Calculated properties

Ca3Zn8Al3 [Immm]
functional: r²SCAN
imaginary part of the interband dielectric function at 0.5 eV: 85
imaginary part of the interband dielectric function at 0.75 eV: 69
imaginary part of the interband dielectric function at 1 eV: 56
imaginary part of the interband dielectric function at 1.25 eV: 41
imaginary part of the interband dielectric function at 1.5 eV: 33
imaginary part of the interband dielectric function at 2 eV: 23

Pb6CdTe7 [I4/mmm], neutral antisite Cd on the Pb sublattice (site 1 of 3), relative to the pure elements, supercell of 28 atoms
functional: r²SCAN
remark: doubtful: it includes the strain energy of another functional's geometry
formation energy E_f: 0.15 eV

Tl3IBr2 [Immm]
functional: r2SCAN+rVV10
density of states effective mass for electrons: 0.78 mₑ
conduction band effective density of states N_c at 300 K: 1.7e+19 cm⁻³
gap to the next-higher conduction band: 0.95 eV
effective mass of holes: 0.42 mₑ
hole DOS effective mass: 0.75 mₑ
300 K effective density of valence-band states N_V: 1.6e+19 cm⁻³

NaRa4Bi3O12 [Im-3m]
functional: r²SCAN
principal component of the electric field gradient at the sodium site: 0.00 ×10²¹ V/m²
principal component of the electric field gradient at the radium site: -0.63 ×10²¹ V/m²
η of the EFG at Ra: 0.00
principal component of the electric field gradient at the bismuth site: -57.2 ×10²¹ V/m²
η of the EFG at Bi: 0.00
absolute value of the nuclear quadrupole coupling constant of bismuth: 584 MHz